Computed values

AsSeS (space group P21/c) by r²SCAN+D4 -> unit-cell volume (12 atoms) 301.4 Å³